When monoclinic Li3Mn5Ag4O12 [C2/m, monoclinic] is calculated with r²SCAN (remark: another spin order may be lower), the net magnetic moment is 4.01 μB per formula unit.

We ran r²SCAN on Gd3BS6 [Cmc21] and found that its net magnetic moment is 0.00 μB per formula unit.

When triclinic CsPb2NpCl8 [P-1, triclinic] is calculated with r2SCAN+rVV10, the net magnetic moment is 4.00 μB per formula unit.

We ran r²SCAN on cubic Sr4Pb4FeAl3V4O24 [P-43m, cubic] and found that its net magnetic moment is 0.00 μB per formula unit.

We ran r²SCAN on tetragonal Pr2TcO5 [I4/m, tetragonal] (remark: 4f moments left out) and found that its net magnetic moment is 0.00 μB per formula unit.

When orthorhombic CsRbSr2Br6 [Immm, orthorhombic] is calculated with r²SCAN, the net magnetic moment is 0.00 μB per formula unit.

When orthorhombic Mg3In2Si3O12 [Pnma, orthorhombic] is calculated with GGA-PBEsol, the net magnetic moment is 0.00 μB per formula unit.

We ran r²SCAN on tetragonal HfMnRu2 [P4/mmm, tetragonal] and found that its net magnetic moment is 3.42 μB per formula unit.